First-principles data

compound; symmetry; theory; colour parameter L*; CIELAB red-green coordinate a*; b*; C*ab
Ti2NbIr5; Pbam; r2SCAN; 80; 1; -2; 3
ScIrAl; #62; r2SCAN; 76; 1; -3; 3
BaAgGe; #51; r2SCAN; 69; -3; -6; 7
V3Ir2Pt; #123; r2SCAN; 82; 1; -1; 1
La3PdZn2; P4/mmm; r2SCAN; 80; -3; 1; 3
Y2Ta2GeSi; #99; r2SCAN; 74; 2; -1; 2
Ca6MgAg5; #10; r2SCAN; 83; 0.00; 11; 11
La5RuTe4; I4/m; r2SCAN+rVV10; 64; 3; -2; 4
BaGe3; P63/mmc; r2SCAN; 78; -1; -1; 1
InTiSe2; #166; r2SCAN; 77; -4; 22; 23
Hf6NbBi2; P-62m; r2SCAN; 78; 2; 2; 3
La3Ni2Sn3; #63; r2SCAN; 75; 1; -1; 1
ReTcO6; Fm-3m; r2SCAN; 42; 11; -37; 38
ScFe4P12; #204; r2SCAN; 72; -1; -1; 1
RhPd3Ge2; #26; r2SCAN; 77; 2; 3; 3
La3Zn2In3; #71; r2SCAN; 83; 0.00; 4; 4
Sr2In3Bi3; #47; r2SCAN+rVV10; 89; 0.00; 1; 1
Ta3NiAl2N; #227; r2SCAN; 76; 1; 6; 6
Ca2RuIrSi2; #115; r2SCAN; 73; 3; 7; 8
CaLaPdSn2; #12; r2SCAN; 75; -2; 2; 3
PaVCo2H6; #166; r2SCAN; 73; -1; 1; 2
Au6GaGe2; C2/m; r2SCAN; 88; 0.00; 5; 5
PdGa2Al8; #12; r2SCAN; 93; 0.00; -1; 1
Rb2PaWO6; Fm-3m; r2SCAN; 35; 1; -11; 11
EuCo2P2; #139; r2SCAN; 75; -4; 9; 10
Zr2Rh; #140; r2SCAN; 81; -2; 6; 6
Cs2HgCl; #63; r2SCAN+rVV10; 40; 15; 16; 22
La2VZnN; P4/mmm; r2SCAN; 78; 0.00; -4; 4
HfTiIn2; #123; r2SCAN; 75; 2; 3; 4
YAg2Zn9; #166; r2SCAN; 83; 1; -4; 4
SrMnN3; #63; r2SCAN; 74; -2; 11; 11
NiAuGa; #63; r2SCAN; 77; 1; 1; 2